Computed values

According to DFT-PBEsol, Ti_Fe (15-fold site) in η-Fe₅Si₃ (substitution level 1/20) has a density of states N(E) averaged over approximately E_F ± 0.4 eV of 0.870 states/eV per atom, a spin polarization ratio near the Fermi energy of -27.59 %, a net μ_spin per cell of 25.01 Bohr magnetons and a maximum site-projected spin moment of 1.897 Bohr magnetons. According to GAM, Sn substituting for Mg (14-fold site) in Mg4Rh2AuCu (R-3m) (1 in 16) has a density of states N(E) averaged over approximately E_F ± 0.4 eV of 0.419 states/eV per atom.